{"compound": "sodium iron aluminum hydride (NaFeAlH₆)", "space_group": "P312, no. 149", "method": "r2SCAN+rVV10", "conventional cell volume [Å³]": 78.30, "number of formula units Z": 1}
{"compound": "NaPtPS₂O₂", "space_group": "Ima2, no. 46", "method": "DFT (PBEsol)", "conventional cell volume [Å³]": 615.8, "number of atoms in the cell": 28, "volume per atom [Å³]": 21.99}
{"compound": "Y-Os-Be compound Y₂Os₃Be", "space_group": "R3̄m, no. 166", "method": "r2SCAN meta-GGA", "conventional cell volume (hexagonal axes, Z = 3) [Å³]": 306.5}
{"compound": "tungsten rhenium boride (W₂ReB₂)", "space_group": "P4/mnc, no. 128", "method": "r2SCAN meta-GGA", "conventional cell volume (20 atoms) [Å³]": 225.8}
{"compound": "Ca₄N₂BrI", "space_group": "R3̄m, no. 166", "method": "TM", "conventional cell volume (hexagonal axes) [Å³]": 513.2, "number of formula units Z": 3}
{"compound": "CaAg₂GeSe₄", "space_group": "Pmn2₁, no. 31", "method": "r2SCAN+rVV10", "conventional cell volume [Å³]": 430.4, "number of atoms in the cell": 16}
{"compound": "spinel ZnSc₂S₄", "method": "HSE06 hybrid DFT", "conventional cell volume [Å³]": 1160, "number of atoms in the cell": 56}
{"compound": "Mg-La-Zn-In compound MgLaZn₂In", "space_group": "F222, no. 22", "method": "PET-OMat-S (machine-learned potential)", "conventional cell volume (Z = 4) [Å³]": 458.1}
{"compound": "Zn4AsPN6", "space_group": "Cm", "method": "r2SCAN meta-GGA", "conventional cell volume [Å³]": 263.0, "number of formula units Z": 2}
{"compound": "TiCuGaGe", "space_group": "P4/nmm", "method": "r2SCAN meta-GGA", "conventional cell volume [Å³]": 118.0, "number of atoms in the cell": 8, "volume per atom [Å³]": 14.75}
{"compound": "YSc2O4", "space_group": "Cmcm", "method": "r2SCAN meta-GGA", "conventional cell volume [Å³]": 331.8, "number of formula units Z": 4}
{"compound": "Ag2ScPd2", "space_group": "C2/m", "method": "DFT-LDA", "conventional cell volume (10 atoms) [Å³]": 157.7, "volume per atom [Å³]": 15.77}
{"compound": "ordered Ge₀.₂Si₀.₈C", "space_group": "R3m, no. 160", "method": "GFN1-xTB (tight binding)", "conventional cell volume (hexagonal axes) [Å³]": 343.9, "number of atoms in the cell": 30, "volume per atom [Å³]": 11.46}
{"compound": "ZrSn₂S₄Se₂", "space_group": "Cm, no. 8", "method": "DFT-LDA", "conventional cell volume [Å³]": 409.9, "number of atoms in the cell": 18, "volume per atom [Å³]": 22.77}
{"compound": "ordered GeS₀.₅Se₀.₅", "space_group": "Pmn2₁, no. 31", "method": "rev-vdW-DF2", "conventional cell volume [Å³]": 177.4, "number of atoms in the cell": 8}
{"compound": "MgB2GeO6", "space_group": "R-3", "method": "r2SCAN meta-GGA", "conventional cell volume (hexagonal axes, Z = 3) [Å³]": 260.9}
{"compound": "nickel oxide (NiO)", "space_group": "R3̄m, no. 166", "method": "DFT (PBEsol)", "conventional cell volume (hexagonal axes, Z = 3) [Å³]": 52.46, "volume per atom [Å³]": 8.743}
{"compound": "titanium vanadium oxide (TiVO₄)", "space_group": "P2/c, no. 13", "method": "r2SCAN+U", "conventional cell volume [Å³]": 120.4, "number of formula units Z": 2}
{"compound": "Y-Zr-Bi compound YZrBi", "space_group": "P4/nmm, no. 129", "method": "r2SCAN meta-GGA", "conventional cell volume (Z = 2) [Å³]": 160.0}
{"compound": "chalcopyrite BeSiAs₂", "space_group": "I4̄2d, no. 122", "method": "r2SCAN meta-GGA", "conventional cell volume [Å³]": 302.9, "number of atoms in the cell": 16, "volume per atom [Å³]": 18.93}
{"compound": "ordered W₀.₅Mo₀.₅S₀.₅Se₁.₅", "space_group": "Cm, no. 8", "method": "PBE+D3(BJ)", "conventional cell volume (12 atoms) [Å³]": 229.2}
{"compound": "barium titanium iridium oxide (Ba₃TiIrO₇)", "space_group": "Cmcm, no. 63", "method": "r2SCAN meta-GGA", "conventional cell volume [Å³]": 686.9, "number of atoms in the cell": 48}
{"compound": "Ba5Pu2O12", "space_group": "P-1", "method": "r2SCAN+U", "conventional cell volume (Z = 1) [Å³]": 364.0, "volume per atom [Å³]": 19.16}
{"compound": "cadmium mercury selenide (CdHgSe₂)", "space_group": "Fd3̄m, no. 227", "method": "r2SCAN meta-GGA", "conventional cell volume [Å³]": 1497, "number of formula units Z": 16, "volume per atom [Å³]": 23.38}